Computed values

r2SCAN+rVV10 gives Ba2OI2 [Ibam] (at 600 K) a κph of 0.55 W m⁻¹ K⁻¹, an isotopically pure lattice thermal conductivity of 0.55 W m⁻¹ K⁻¹, a κph with boundary scattering for 100 nm grains of 0.51 W m⁻¹ K⁻¹, a lattice thermal diffusivity (D_lat) of 0.48 mm²/s, a constant-volume heat capacity of 1.15 MJ/(m³ K) and a heat-capacity-weighted mean anharmonic linewidth relative to frequency (%) of 8.0. r2SCAN+rVV10 gives MgSiS3 [P21/m] (at 300 K) a κph of 5.9 W m⁻¹ K⁻¹, an isotopically pure lattice thermal conductivity of 5.9 W m⁻¹ K⁻¹, a κph with boundary scattering for 100 nm grains of 4.2 W m⁻¹ K⁻¹, a lattice thermal diffusivity (D_lat) of 3.6 mm²/s, a constant-volume heat capacity of 1.64 MJ/(m³ K) and a heat-capacity-weighted mean anharmonic linewidth relative to frequency (%) of 2.2.